Simulation summary

We ran r²SCAN+rVV10 on monoclinic KHSeO₄ (space group P2₁/c, no. 14) and found that its total magnetic moment is 0.00 μB per formula unit. When Sr2GeCrO6 (space group P-3m1) is calculated with HSE03 (remark: another spin order may be lower), the total magnetic moment is 2.0 μB per formula unit. When triclinic Na₆Ca₃Mn(CO₃)₆F₂ (space group P1, no. 1) is calculated with r²SCAN+U, the total magnetic moment is 5.00 μB per formula unit. We ran r²SCAN on orthorhombic NaNiZrF₇ (space group Cmcm, no. 63) (remark: another spin order may be lower) and found that its total magnetic moment is 2.0 μB per formula unit. We ran r²SCAN+U on La4Cr2O4I9 (space group C2/m) (remark: the magnetic order is undecided) and found that its total magnetic moment is 0.00 μB per formula unit. When tetragonal Ge₇S₁₂F₄ (space group P-4, no. 81) is calculated with r²SCAN+rVV10, the total magnetic moment is 0.00 μB per formula unit. We ran r²SCAN on monoclinic magnesium dimolybdate (MgMo₂O₇) (space group P2₁/c, no. 14) and found that its total magnetic moment is 0.00 μB per formula unit. When orthorhombic V₁₅OsB₁₆ (space group Pmm2, no. 25) is calculated with r²SCAN, the total magnetic moment is 0.00 μB per formula unit.